Computed values

Hole carriers in MgBeSn2P4 [I-4, no. 82] was studied in r²SCAN + spin-orbit coupling, where its S at carrier concentration 1e+18 cm⁻³ and T = 300 K equals 512 μV/K, its S at carrier concentration 1e+19 cm⁻³ and T = 300 K equals 320 μV/K, its S at carrier concentration 1e+20 cm⁻³ and T = 300 K equals 156 μV/K and its S at carrier concentration 1e+21 cm⁻³ and T = 300 K equals 54 μV/K.
Mn2P2O7 [P21/c, no. 14] was studied in r²SCAN+U, where its rate of change of the band gap with pressure equals 11.6 meV/GPa, its computed volumetric deformation potential of the energy gap equals -1.34 eV, its computed dE_g^dir/d ln V equals -1.36 eV, its normalized volume derivative of the magnetic moment, (V/M)(dM/dV) equals 0.02 and its bulk modulus −V(∂P/∂V) equals 115 GPa.
Within MACE-MPA-0 (machine-learned potential), Ca4Hf3TiO11 [Pm, no. 6] (remark: without LO-TO splitting) is found to have a highest optical phonon frequency at Γ of 746 1/cm.
Within r²SCAN with HSE06 band edges, Zn vacancy in Mg2ZnN2 [I4/mmm] (in equilibrium with the phases into which the crystal would decompose) (remark: further charges may be stable) is found to have a charge-state +4 formation energy (E_F at the VB maximum) of -0.26 eV, a charge-state +3 formation energy (E_F at the VB maximum) of -0.16 eV, a charge-state +2 formation energy (E_F at the VB maximum) of 0.34 eV, a charge-state +1 formation energy (E_F at the VB maximum) of 1.52 eV, a charge-state 0 formation energy (E_F at the VB maximum) of 2.79 eV and a charge-state -1 formation energy (E_F at the VB maximum) of 4.02 eV.
Within r²SCAN with HSE06 band edges, a Zn antisite on the Na site in RbNaZn2P2 [P-3m1, no. 164] (in the growth that favours it most) is found to have a charge-state +1 formation energy (E_F at the VB maximum) of 0.64 eV and a charge-state -1 formation energy (E_F at the VB maximum) of 2.77 eV.
YMo2B6 [Immm] was studied in r2SCAN meta-GGA, where its stiffness matrix element C44 equals 179 GPa, its stiffness matrix element C55 equals 185 GPa and its stiffness matrix element C66 equals 207 GPa.
ZrRuIn5 [P4/mmm, no. 123] was studied in r2SCAN meta-GGA, where its resistivity × MFP, worst axis equals 19.4 ×10⁻¹⁶ Ω m².
a Laves phase U2Fe3Ge(10-11) slab [P63/mmc, no. 194] (outermost layer 2 Fe, subsurface Ge) was studied in r2SCAN meta-GGA, where its vacuum work function equals 4.15 eV.
Within r²SCAN+rVV10, monoclinic HfO2 (11-1) on tetragonal HgCdTe2 (001) [zincblende (100)] is found to have a work of separation per unit area of 0.36 J m-2, a shortest nearest-neighbor distance across the interface of 2.56 Å and an interfacial dipole shift of 0.02 eV.
Bi3AuO6 [Cmc21, no. 36] was studied in r2SCAN meta-GGA, where its electron DOS effective mass equals 1.0 m_e, its effective density of states at the conduction band edge at 300 K equals 2.6e+19 per cm³, its splitting between the lowest and second-lowest conduction bands equals 0.26 eV, its m_h* equals 3.6 m_e, its effective hole mass for density of states calculations equals 3.4 m_e and its 300 K effective density of valence-band states N_V equals 1.6e+20 per cm³.
Ga5AlAs4Bi2 [P3m1] was studied in GGA-PBEsol, where its incompressibility equals 57 GPa.
the α-Al (111)/tetragonal KAgO (101) interface was studied in r²SCAN+rVV10 with HSE06 band edges (remark: this method failed a lab check: a barrier's change between two metals on one substrate), where its Φ_Bn equals 1.01 eV and its Φ_Bp equals 1.95 eV.
Within r2SCAN meta-GGA, BaSiP2 [I-42d, no. 122] (temperature: 300) is found to have a κ_L along the highest-κ direction at 300 K (r2SCAN, BTE) of 3.30 W/mK, a directionally averaged lattice thermal conductivity κ_l at 300 K for a monoisotopic composition (Peierls–Boltzmann equation, r2SCAN) of 2.88 W/mK, a r2SCAN BTE 4ph share of heat-carrying phonon scattering at T = 300 K of 10.5 %, a phonon mean free path at 50% cumulative lattice thermal conductivity at 300 K (BTE, r2SCAN) of 49.5 nm, an aa component of the lattice thermal conductivity tensor at 300 K (BTE with r2SCAN force constants) of 3.30 W/mK and a b-axis κ_l at T = 300 K obtained by solving the BTE with the r²SCAN functional of 3.30 W/mK.
Within PET-OMat-S (machine-learned potential), In4AsSb3 [Pmm2, no. 25] is found to have a κ_l,avg (300 K) of 8.251 W/mK and a κ_l,avg (300 K, no isotope scattering) of 8.273 W/mK.
CaCN2 [R-3m] was studied in HSE06 hybrid DFT, where its computed bandgap energy equals 4.82 eV.
Within HSE06 hybrid DFT, a Ga3PAs2(110) slab [C2221, no. 20] (15.9 Å film) is found to have a computed bandgap energy of 1.54 eV.